Compound  Space group  Method  Result
tetragonal HgO  -  PBEsol+D3(BJ)  volume of the unit cell (Z = 2) 55.53 Å³
tetragonal ZrNbAs  I4/mmm  r2SCAN meta-GGA  unit-cell volume 221.2 Å³; number of atoms in the cell 12
cubic ScCo3B  Pm-3m  BEEF-vdW  unit cell volume 57.76 Å³; number of formula units Z 1
tetragonal ScCuSe2  P-42_1m  r2SCAN meta-GGA  unit cell volume (8 atoms) 162.0 Å³; volume per atom 20.25 Å³
epsilon-NbN  P63/mmc  r2SCAN meta-GGA  conventional cell volume 86.96 Å³; number of formula units Z 4
BeCl2  P-3m1  PET-OMat-S+D3(BJ) (machine-learned potential)  unit cell volume 51.98 Å³; number of formula units Z 1
orthorhombic Ni5Pd  Cmmm  r2SCAN meta-GGA  unit cell volume 136.0 Å³; number of atoms in the cell 12
tetragonal RbFeF4  P4/mbm  r2SCAN+U  cell volume 185.3 Å³; number of atoms in the cell 12